GeO4Sn [Cmmm]; PET-OMat-S (machine-learned potential); unit cell volume: 134.0 Å³; number of formula units Z: 2
Sc4Sb3Se [Cmmm]; PBEsol; unit cell volume: 372.2 Å³; number of formula units Z: 2
CuP3Si2 [Imm2]; PBE; unit cell volume: 218.6 Å³; number of formula units Z: 2
Y2CoAl8 [P4/mmm]; PBE; unit cell volume (11 atoms): 198.7 Å³
TaReFe2B2 [Pmn21]; r2SCAN; unit cell volume (12 atoms): 127.3 Å³
AlLaMgY [F-43m]; PET-MAD-S 1.6 (machine-learned potential); unit cell volume: 435.1 Å³; number of formula units Z: 4; volume per atom: 27.20 Å³
Y4In3Al(AsO4)8 [I-42m]; B3LYP; unit cell volume (96 atoms): 1226 Å³
Cd2Cu2N [P4/mmm]; PBE; unit cell volume (5 atoms): 80.93 Å³